Calculated properties

When neutral Cᵢ in Ag1 Ca2 Ga5 [P2₁/m, monoclinic] (supercell of 32 atoms) is calculated with GGA-PBEsol, the maximum host-atom displacement is 0.588 Å.
We ran r²SCAN on neutral Sbᵢ in La1 Pt3 Sb1 [I4mm, tetragonal] (supercell of 25 atoms) and found that its maximum host-atom displacement is 2.216 Å.